As4SeS3Br4 [Cm, #8]
functional: HSE06+D3
remark: doubtful: the cell and its end members may not have kept one structure
energy of mixing from AsSeBr and AsSBr in the P21/m structure: -12.42 meV/atom